Simulation summary

Calculations on demicheleite-(I) (bismuth sulfoiodide) with rev-vdW-DF2 yield a cell volume V of 403.2 Å³ and a number of atoms in the cell of 12.